Q: What does DFT (PBEsol) give for orthorhombic zirconium nickel antimonide Zr2NiSb in No. 38?
A: The lowest zone-center optical phonon frequency (negative if imaginary) is 81.54 1/cm.

Task: estimate the r²SCAN+U+rVV10 result for triclinic potassium mercury manganese chloride KHg2MnCl8 in No. 2.
Answer: conduction-band effective mass 10.00 m_e

Q: What does PET-OMAD-S (machine-learned potential) give for hexagonal TiRuAl2 intermetallic in No. 187?
A: The Hill shear modulus is 74.30 GPa, the VRH Young's modulus is 187.5 GPa, the C11 is 196.7 GPa, the C12 is 77.44 GPa, the C13 is 96.22 GPa and the C33 is 265.1 GPa.

Task: estimate the r²SCAN with HSE06 band edges result for Sn on the Mg site in tetragonal silver magnesium tin sulfide Ag2MgSnS4 in No. 82 (remark: further charges may be stable).
Answer: unpaired-spin count for q = +2 0.00, unpaired-spin count for q = +1 1 and unpaired-spin count for q = 0 0.00

Q: What does DFT (r2SCAN) give for monoclinic RbAu(IO3)4 in No. 5 (at T = 600 K)?
A: The phonon frequency below which 50% of the heat is carried is 29 1/cm and the phonon frequency below which 90% of the heat is carried is 184 1/cm.

Task: estimate the r²SCAN+rVV10 with HSE06 band edges result for an O substitutional on Cl in monoclinic NbSeCl3 in No. 13 (Wyckoff site 4g, x = 0.25, y = 0.05, z = 0.8, growth conditions minimizing the defect's E_form).
Answer: defect formation energy of the +1 charge state for E_F at the valence band edge 1.06 eV, defect formation energy of the 0 charge state for E_F at the valence band edge 1.27 eV and defect formation energy of the -1 charge state for E_F at the valence band edge 2.44 eV

Q: What does DFT (r2SCAN) give for orthorhombic iron cobalt phosphide FeCoP2 in No. 31?
A: The elastic shear modulus is 145 GPa, the modulus of elasticity is 356 GPa, the negative ratio of transverse to axial strain is 0.23, the crystal density is 6.58 g cm⁻³, the bulk modulus B is 216 GPa and the universal anisotropy index A^U is 0.08.

Q: What does hybrid DFT (HSE06) give for rhombohedral lead cadmium telluride Pb3CdTe4 in No. 166 (+2.4% equibiaxial strain in (0001))?
A: The calculated E_g is 0.96 eV.

Task: estimate the DFT (r2SCAN) result for rhombohedral CmZnPO in No. 166.
Answer: bulk modulus 102 GPa

Q: What does r²SCAN+SOC give for tetragonal BiCuOS in No. 129 (remark: The undoped crystal's own electrons and holes change the coefficient by 10 μV/K or more up to 10¹⁹ per cm³ at 600 K and up to 10²⁰ at 900 K, and the second set's often at heavier doping and lower temperature too. Those values, of which some even have their sign reversed, hang on the gap, and on giving electrons and holes the same relaxation time. r2SCAN usually makes a gap too narrow. HSE06 gives these bands a gap of 0.97 eV)?
A: The undoped thermopower at 300 K with ∇T along a is -232 uV/K, the undoped thermopower at 600 K with ∇T along a is -162 uV/K, the undoped thermopower at 900 K with ∇T along a is -146 uV/K, the intrinsic Seebeck coefficient along the c axis at 300 K is -476 uV/K, the intrinsic Seebeck coefficient along the c axis at 600 K is -237 uV/K and the intrinsic Seebeck coefficient along the c axis at 900 K is -170 uV/K.

Q: What does DFT (r2SCAN) give for CaAg8Zn4 in I4/mmm?
A: The ΔE_f is -0.14 eV/atom.

Task: estimate the DFT (r2SCAN) result for tetragonal lanthanum nickel palladium phosphide La2Ni4PdP3 in No. 115.
Answer: La 5d orbital occupancy per atom 2.3, La 4f orbital occupancy per atom 0.2, occupied La 4f band center relative to the Fermi level -2.12 eV, Ni 3d orbital occupancy per atom 8.9, occupied Ni 3d band center relative to the Fermi level -1.96 eV and Pd 4d orbital occupancy per atom 9.3

Q: What does DFT (r2SCAN) give for La2FeN2 in I4/mmm?
A: The EFG tensor eigenvalue V_zz for La is 13.6 ×10²¹ V/m², the η_Q(La) is 0.00, the La quadrupolar coupling magnitude is 67.9 MHz, the highest La NQR frequency is 14.5 MHz, the EFG tensor eigenvalue V_zz for Fe is -8.44 ×10²¹ V/m² and the η_Q(Fe) is 0.00.

Task: estimate the DFT (PBEsol) result for tetragonal HfRh intermetallic in No. 123 (remark: without LO-TO splitting).
Answer: highest optical phonon frequency at Γ 150 1/cm

Task: estimate the r²SCAN+rVV10 result for tetragonal rubidium potassium zinc chloride RbK2ZnCl5 in No. 140.
Answer: EFG tensor eigenvalue V_zz for Rb -2.15 ×10²¹ V/m², η_Q(Rb) 0.00, Rb quadrupolar coupling magnitude 6.93 MHz, highest Rb NQR frequency 3.47 MHz, EFG tensor eigenvalue V_zz for K -1.70 ×10²¹ V/m² and η_Q(K) 0.05

Q: What does r²SCAN+rVV10 with HSE06 band edges give for an As-site vacancy in orthorhombic calcium tin arsenide Ca5Sn2As6 in No. 55 (4h position, fractional coordinates 0.07, 0.39, 0.5, optimal growth conditions for forming this defect) (remark: further charges may be stable)?
A: The defect formation energy of the +1 charge state for E_F at the valence band edge is -0.08 eV and the defect formation energy of the 0 charge state for E_F at the valence band edge is 0.71 eV.

Q: What does Boltzmann equation in r²SCAN+U give for ZrW3O8 in P3m1 (temperature: 300)?
A: The r2SCAN+U direction-averaged lattice thermal conductivity κ_L at 300 K is 13.2 W/(m·K), the lowest directional κ_L at 300 K (r2SCAN+U, phonon BTE) is 9.11 W/(m·K), the ratio of κ_ph along the most conductive direction to that along the least conductive (300 K, Boltzmann equation, r²SCAN+U) is 1.67, the r2SCAN+U BTE mode-averaged phonon linewidth normalized by frequency at 300 K is 0.93 % and the relative contribution of phonon coherences to the lattice thermal conductivity at 300 K (BTE, r2SCAN+U) is 1.69 %.

Q: What does r²SCAN with HSE06 band edges give for an O substitutional on F in rhombohedral rhodium fluoride RhF3 in No. 167 (at the defect's most favorable μ limit)?
A: The defect formation enthalpy with the Fermi energy at midgap is 0.39 eV.

Task: estimate the DFT (r2SCAN) result for Sc6HfZr2 in C2/m (remark: metallic, and in good metals electrons carry most of the heat).
Answer: K/μ 1.85, longitudinal acoustic velocity 4.88 km s⁻¹, transverse sound velocity 2.74 km s⁻¹, mean acoustic wave velocity 3.04 km s⁻¹, Debye temperature T_D 314 K and κ_min 0.69 W/(m·K)

Q: What does DFT (r2SCAN) give for monoclinic CuRu2PtZn intermetallic in No. 15?
A: The ΔE_f is 0.06 eV/atom.

Task: estimate the LC-ωPBE result for monoclinic HfSn2S2Se4 in No. 8 (+2.4% [010] uniaxial strain).
Answer: calculated lowest direct band-gap energy E_dir 6.270 eV

Q: What does SG4 give for the (11-20) facet of rhombohedral ordered CdS0.75Te0.25 in No. 160 (6.3 Å slab)?
A: The surface ionization potential (IP) is 5.51 eV.

Task: estimate the HSE06+SOC result for p-type transport in triclinic NaCa2Si3O8(OH) in No. 2 (remark: The holes are so heavy that they may hop rather than move in bands, which the calculation assumes).
Answer: thermoelectric power at 900 K and a carrier density of 1e+18 cm⁻³ 861 uV/K, thermoelectric power at 900 K and a carrier density of 1e+19 cm⁻³ 663 uV/K, thermoelectric power at 900 K and a carrier density of 1e+20 cm⁻³ 464 uV/K and thermoelectric power at 900 K and a carrier density of 1e+21 cm⁻³ 265 uV/K

Task: estimate the DFT (r2SCAN) result for a chemically disordered alloy of Ru0.25Re0.75 in No. 194.
Answer: atomic volume 14.4 Å3/atom

Q: What does r²SCAN+rVV10 give for a bilayer with PbBi2Te4 on top of PtSTe (remark: unreliable, as it has next to no gap)?
A: The interfacial binding energy (E_b) is 14.55 meV/Å^2, the interlayer distance is 3.652 angstrom and the interface dipole energy is 0.091 eV.

Task: estimate the DFT (r2SCAN) result for orthorhombic MoV5 intermetallic in No. 65.
Answer: ρ(300 K) 26.2 μΩ cm

Q: What does DFT (PBEsol) give for trigonal ordered VS1.5Te0.5 in No. 156 (lattice parameters set to Ge2S3Te values)?
A: The total magnetic moment per atom is 0.36 μB per atom.

Q: What does DFT (r2SCAN) give for monoclinic vanadium molybdenum carbide V2Mo2C3 in No. 12?
A: The ρ × λ (worst axis) is 16.3 ×10⁻¹⁶ Ω m².

Task: estimate the r²SCAN-L result for trigonal ordered Zr0.5Ti0.5O in No. 150.
Answer: near-Fermi-level density of states (DOS, window half-width ≈ 0.4 eV) 0.169 states/eV per atom and energy of mixing ΔE_mix (reference states: TiO and ZrO, both in space group P-62m) 38.75 meV atom⁻¹

Task: estimate the r²SCAN with HSE06 band edges result for a C-site vacancy in antifluorite Mg2C (remark: further charges may be stable).
Answer: (+2/+1) thermodynamic transition level above the valence band edge 1.33 eV, (+2/+1) thermodynamic transition level below the conduction band edge 0.06 eV, (+1/0) thermodynamic transition level above the valence band edge 1.38 eV and (+1/0) thermodynamic transition level below the conduction band edge 0.02 eV

Task: estimate the DFT (r2SCAN) result for monoclinic cesium silver hydride Cs2AgH3 in No. 15.
Answer: conduction-band effective mass 0.68 m_e

Q: What does MACE-MPA-0 (machine-learned potential) give for tetragonal yttrium nickel nitride Y2NiN2 in No. 139?
A: The lowest zone-center optical phonon frequency (negative if imaginary) is 131.8 1/cm.